According to DFT-r2SCAN, CaSi10N14 (P3m1) has a density of 3.43 g/cm3, a formation energy ΔE_cp relative to the most competing phases of 238 meV per atom and an E_coh of 5.71 eV atom⁻¹. According to DFT-r2SCAN, Ti7NbN8 (P63/mmc) has a density of 5.82 g/cm3, a formation energy ΔE_cp relative to the most competing phases of 3 meV per atom, an E_coh of 6.70 eV atom⁻¹ and a total density of states (TDOS) at E_F of 0.44 per eV per atom. At the DFT-r2SCAN level, Na3Mn2P3 (Imma) shows a density of 2.86 g/cm3, a formation energy ΔE_cp relative to the most competing phases of 81 meV per atom and an E_coh of 3.06 eV atom⁻¹. According to r2SCAN+rVV10, AgMg3GaTe5 (C222) has a density of 4.60 g/cm3, a formation energy ΔE_cp relative to the most competing phases of 22 meV per atom and an E_coh of 3.13 eV atom⁻¹. At the DFT-r2SCAN level, Zn9In(CN2)10 (P1) shows a density of 3.43 g/cm3, a formation energy ΔE_cp relative to the most competing phases of 28 meV per atom and an E_coh of 4.80 eV atom⁻¹. At the DFT-r2SCAN level, Li2SnGeS4 (Cm) shows a density of 3.19 g/cm3, a formation energy ΔE_cp relative to the most competing phases of 15 meV per atom and an E_coh of 3.63 eV atom⁻¹. At the DFT-r2SCAN level, ZnAlN (P1) shows a density of 4.88 g/cm3, a formation energy ΔE_cp relative to the most competing phases of 51 meV per atom, an E_coh of 4.32 eV atom⁻¹ and a total density of states (TDOS) at E_F of 0.09 per eV per atom. At the r2SCAN+rVV10 level, In5Bi2Te (Cm) shows a density of 8.02 g/cm3.